First-principles data

| Crystal | Symmetry | Method | Result |
|---|---|---|---|
| Mo1 S4 W1 | P$\bar{3}$m1, #164 | vdW-DF-cx | volume of the unit cell 212.5 Å³; number of formula units Z 2; volume per atom 17.71 Å³ |
| Ga2 Ni2 O5 | C2/m, #12 | r²SCAN | volume of the conventional unit cell 356.8 Å³; number of formula units Z 4; volume per atom 9.910 Å³ |
| Ga2 Ge1 N4 Zn1 | I$\bar{4}$, #82 | r²SCAN | unit cell volume (16 atoms) 181.3 Å³ |
| As2 Ba1 Cd1 Mn1 O2 Zn2 | I4mm, #107 | r²SCAN | cell volume V 320.3 Å³; number of atoms in the cell 18 |
| Cs1 Na1 O2 Zn1 | C2/c, #15 | vdW-DF3-opt1 | cell volume (20 atoms) 327.3 Å³ |
| B1 Be2 Cu1 S4 | Pna2$_1$, #33 | HSE06 | volume of the unit cell (32 atoms) 458.9 Å³ |
| Pt1 Si1 Sm1 | I4$_1$md, #109 | r²SCAN | unit-cell volume 249.1 Å³; number of formula units Z 4 |
| C6 Mo2 Ti3 W1 | C2/m, #12 | PBEsol | conventional cell volume 239.4 Å³; number of formula units Z 2 |
| Cd1 Te4 Zn3 | P$\bar{4}$3m, #215 | PBEsol | cell volume 235.2 Å³; number of formula units Z 1 |
| Al2 Ga4 In1 N8 Y1 | Cm, #8 | BLYP | cell volume 424.4 Å³; number of formula units Z 2; volume per atom 13.26 Å³ |
| Ir1 K1 O4 | I4$_1$/a, #88 | r²SCAN | cell volume V (24 atoms) 407.5 Å³ |
| As4 B1 Ga1 In2 | Pmm2, #25 | PBEsol | cell volume 181.4 Å³; number of atoms in the cell 8 |
| Mo1 Nb1 Ti1 V3 | R3m, #160 | PBEsol | volume of the unit cell (hexagonal axes) 270.2 Å³; number of atoms in the cell 18 |
| Re1 S4 Sn1 | Cm, #8 | SCAN+rVV10 | cell volume 243.8 Å³; number of formula units Z 2 |
| Bi1 Ga3 O6 | P2$_1$/c, #14 | r2SCAN+rVV10 | volume of the conventional unit cell (Z = 8) 876.8 Å³; volume per atom 10.96 Å³ |
| Ga6 Si5 | R$\bar{3}$c, #167 | r²SCAN | volume of the unit cell (hexagonal axes, Z = 6) 1247 Å³ |